DFT results

compound  space group  method  result
C2 Ge3 Si3 Zr2  R3m, No. 160  DFT (PBEsol)  volume of the unit cell (hexagonal axes) 526.2 Å³; number of atoms in the cell 30
Ge1 Hf1 Te3  Pnma, No. 62  hybrid DFT (HSE06)  unit cell volume (Z = 4) 676.8 Å³